Simulation summary

1. TlScSe₂ (R3̄m, no. 166), (0001) slab: r2SCAN+rVV10 surface ionization energy 3.97 eV
2. 2H-molybdenum disulfide (P6₃/mmc, no. 194): r2SCAN+D4 barrier to sliding 2.20 meV/Å²
3. Ba₂ZnAs₂ (Ibam, no. 72), (011) slab, As-terminated, with Ba beneath: r2SCAN+rVV10 surface energy 0.68 J/m²
4. Pb₂TeI₂ (R3̄m, no. 166): rev-vdW-DF2 magnetic moment 0.00 μB per atom
5. Rh₆BSb₂ (C2/m, no. 12): DFT-r2SCAN reflectance (450 nm) 59 %, reflectance (550 nm) 64 %, reflectance (633 nm) 67 %, reflectance (650 nm) 67 %
6. AgCu₈ (I4/mmm, no. 139): BEEF-vdW formation energy 0.04 eV per atom
7. Ba₃SrNb₂O₉ (P3̄m1, no. 164), -3% biaxial strain in the (10-10) plane: SevenNet-0 (machine-learned potential) energy relative to the unstrained cell 13.88 meV/atom, mean in-plane stress, positive in tension -4.584 GPa
8. Tl₃Cu₃Ta₂S₈ (C2, no. 5), W_Ta: DFT-HSE06 transition level above valence band (+1/0) 1.83 eV, transition level below conduction band (+1/0) 0.79 eV, transition level above valence band (0/-1) 2.39 eV, transition level below conduction band (0/-1) 0.23 eV
9. BaSrHfS4 (I4mm): r2SCAN+rVV10 nearest neighbours (Hf–S) 2.45 Å, nearest neighbours (Sr–S) 2.95 Å, nearest neighbours (Ba–S) 2.99 Å
10. UAu2Sn (I4/mmm): DFT-r2SCAN formation energy -0.44 eV per atom
11. Sr2ZnBiP (P21/m), Zn vacancy: r2SCAN+rVV10 with HSE06 band edges transition level above valence band (0/-1) 0.12 eV, transition level below conduction band (0/-1) 0.72 eV, transition level above valence band (-1/-2) 0.30 eV, transition level below conduction band (-1/-2) 0.54 eV
12. LaPdMnGe₂ (I4̄m2, no. 119), +2% biaxial strain in the (110) plane, other dimensions held: DFT-HSE06 calculated band gap 0.00 eV
13. La₅Fe₃In₂ (I2₁3, no. 199): DFT-r2SCAN states at the Fermi level 0.82 per eV per atom
14. ordered Hf₀.₅Ti₀.₅O₂ (P2₁2₁2, no. 18), hole transport: r2SCAN+SOC highest power factor over relaxation time (300 K) 18 ×10¹⁰ W/(m K² s), highest power factor over relaxation time (600 K) 36 ×10¹⁰ W/(m K² s), highest power factor over relaxation time (900 K) 43 ×10¹⁰ W/(m K² s)
15. chalcopyrite GaAs₀.₅P₀.₅: DFT-r2SCAN density 4.75 g/cm³, energy above competing phases 3 meV/atom, cohesive energy 3.47 eV/atom
16. AuGaS₂ (Cc, no. 9), F_S, site 4a at 0.17 0.38 0.18: r2SCAN with HSE06 band edges (remark: further charges may be stable) transition level above valence band (+1/-1) 0.96 eV, transition level below conduction band (+1/-1) 1.19 eV, transition level above valence band (-1/-3) 1.98 eV, transition level below conduction band (-1/-3) 0.17 eV
17. Sr₂MgP₂ (Ibam, no. 72): r2SCAN and r2SCAN+rVV10 highest polar longitudinal frequency 369 cm-1
18. TcCoGe₄ (I4/mcm, no. 140): DFT-r2SCAN shear modulus 75 GPa, Young's modulus 194 GPa
19. InP₄N₇ (Pmn2₁, no. 31): DFT-r2SCAN distance to the next valence band 0.12 eV
20. AlTiN₂ (R3̄m, no. 166): DFT-r2SCAN volume 8.9 Å³ per atom
21. NaAlPH (P6₃mc, no. 186), at 7.5 GPa: AM05 mean electronic relative permittivity 6.204, long-wavelength refractive index (mean over directions) 2.491, birefringence (extraordinary less ordinary index) -0.376
22. CuMg₃₀FeO₃₂ (P4/mmm, no. 123): r2SCAN+U mean Bader charge (Cu) 1.13 e, mean Bader charge (Mg) 1.74 e, mean Bader charge (Fe) 1.40 e, mean Bader charge (O) -1.71 e
23. Ti₃Co₄Ga (R3̄m, no. 166): DFT-r2SCAN mean Bader charge (Ti) 1.36 e, mean Bader charge (Co) -0.99 e, mean Bader charge (Ga) -0.10 e
24. ScPSe₂S₂ (P1̄, no. 2): r2SCAN+rVV10 elastic constant (C44) 6.8 GPa, elastic constant (C55) 12.7 GPa, elastic constant (C66) 20.7 GPa, elastic constant (C14) 1.9 GPa, elastic constant (C15) -2.8 GPa, elastic constant (C16) -15.7 GPa
25. PbMg₂CdZn₂Se₆ (Cm, no. 8): DFT-r2SCAN volume 26.3 Å³ per atom
26. CdGa₃ (P4/mmm, no. 123): DFT-PBEsol (remark: without LO-TO splitting) highest zone-center phonon 146 cm⁻¹
27. BeCN₂ (I4̄2d, no. 122), Li_Be, in equilibrium with the phases into which the crystal would decompose: r2SCAN with HSE06 band edges (remark: further charges may be stable) formation energy with Fermi level in mid gap 0.28 eV
28. C11H11ClN2O4 (P21): r2SCAN+rVV10 energy above hull 255 meV/atom, cohesive energy 4.91 eV/atom, density 1.65 g/cm³
29. AgIn₅Se₈ (P4̄2m, no. 111), Vac_Se, site 4n at 0.28 0.28 0.88: DD-RSH-CAM transition level above valence band (+2/0) 0.38 eV, transition level below conduction band (+2/0) 1.12 eV
30. Pt₂Cu, (0001)-oriented film, about 13 Å thick, with Ni for the outermost Pt: DFT-HSE06 spin polarisation near the Fermi level -23.58 %, largest spin moment on one atom 1.089 μB
31. Ca₂AcPaP₄ (P2/m, no. 10): r2SCAN+rVV10 electron mass (at 2° from [101]) 0.29 m_e, electron mass (along b) 0.37 m_e, electron mass (along [10−1]) 1.8 m_e
32. YAgSe₂ (C2/m, no. 12): DFT-HSE06 density 5.579 g/cm³, mean distance to the nearest neighbour 2.705 Å, lattice constant a 15.59 Å, lattice constant b 4.192 Å, lattice constant c 7.215 Å, β of the conventional cell 116.4 °; vs measured: YAgSe2 (orthorhombic, AgErSe2 type, P212121): density 5.79 g/cm³ (X-ray density)